compound & symmetry & functional & result \\
\hline
tetragonal NiSi2O6 & P4_2/mnm, No. 136 & r2SCAN meta-GGA & unit cell volume (Z = 2) 145.1 Å³ \\
tetragonal In3Sr5 & I4/mcm, No. 140 & r2SCAN meta-GGA & cell volume 1272 Å³; number of formula units Z 4; volume per atom 39.76 Å³ \\
monoclinic AlInO3 & C2/m, No. 12 & r²SCAN+rVV10 & unit cell volume 233.8 Å³; number of formula units Z 4; volume per atom 11.69 Å³ \\
BaPt4Ga2 & P42/mnm & r2SCAN meta-GGA & unit cell volume (14 atoms) 257.6 Å³ \\
YScInN3 & Imm2 & MACE-MPA-0 (machine-learned potential) & unit cell volume (12 atoms) 156.9 Å³ \\
orthorhombic UPaLiO6 & Pbcn, No. 60 & HSE06 hybrid DFT & unit cell volume 433.4 Å³; number of atoms in the cell 36; volume per atom 12.04 Å³ \\
Mg3TaSe4 & Cmmm & r2SCAN meta-GGA & unit-cell volume (Z = 2) 315.4 Å³; volume per atom 19.71 Å³ \\
tetragonal WAl2O6 & P4_2/mnm, No. 136 & HSE06 hybrid DFT & unit cell volume (18 atoms) 172.4 Å³ \\